1. PbAcInCl₆ in P4₂nm: r2SCAN+rVV10 electrons per atom (filled shells, Ac 6d) 1.5, electrons per atom (filled shells, Ac 5f) 0.4, band centre from the valence band top (filled shells, Ac 5f) -2.52 eV, electrons per atom (filled shells, Cl 3p) 5.4, band centre from the valence band top (filled shells, Cl 3p) -2.69 eV
2. ZrRhSi in Pnma: r2SCAN electrons per atom (filled shells, Zr 4d) 3.0, band centre from the Fermi level (filled shells, Zr 4d) -2.37 eV, electrons per atom (filled shells, Rh 4d) 8.3, band centre from the Fermi level (filled shells, Rh 4d) -3.20 eV, electrons per atom (filled shells, Si 3p) 2.9, band centre from the Fermi level (filled shells, Si 3p) -3.50 eV